Formula  Space group  Method  Result
GeSbSe2F  C2/m  HSE06+D3  volume of the conventional unit cell 431.8 Å³; number of atoms in the cell 20
LiLuMgAs2  P3m1  DFT (r2SCAN)  unit cell volume (5 atoms) 104.0 Å³
AlNbO4  P2_12_12  DFT-PBEsol  unit-cell volume 121.7 Å³; number of atoms in the cell 12
Y2ScRh3  P4/mmm  DFT (r2SCAN)  unit cell volume 113.0 Å³; number of atoms in the cell 6
YCo2B6  Cmmm  DFT-PBE  cell volume V 164.9 Å³; number of atoms in the cell 18; volume per atom 9.160 Å³
HfCuGe2  P4/nmm  DFT (r2SCAN)  volume of the conventional unit cell 128.7 Å³; number of formula units Z 2
Mg2MnAl2V3O2(PO4)4(OH)F  P1  r2SCAN+U  cell volume (33 atoms) 396.0 Å³
ZrPtNi2Si4  Pm  DFT-PBEsol  unit cell volume 111.9 Å³; number of atoms in the cell 8
Ba3SiCl2  Immm  DFT (r2SCAN)  volume of the conventional unit cell (12 atoms) 437.5 Å³
Cu2HfSe2S  P2_1/m  DFT (r2SCAN)  unit cell volume (12 atoms) 241.1 Å³; volume per atom 20.09 Å³
BaHgGeS4  Ama2  r2SCAN+rVV10  unit cell volume (Z = 4) 741.4 Å³
PbHgSSe  P3m1  WC  cell volume V 113.5 Å³; number of atoms in the cell 4; volume per atom 28.36 Å³
MgCdZnSe3  P6_3mc  PET-OMat-S (machine-learned potential)  volume of the unit cell (12 atoms) 321.7 Å³
kyawthuite (BiSbO4)  -  SevenNet-0 (machine-learned potential)  conventional cell volume (Z = 4) 336.5 Å³
CrTiCN  R3m  DFT-PBE  cell volume (hexagonal axes) 112.0 Å³; number of formula units Z 3; volume per atom 9.336 Å³
SrPbSn2O6  I4mm  MACE-MPA-0 (machine-learned potential)  unit cell volume (Z = 2) 282.3 Å³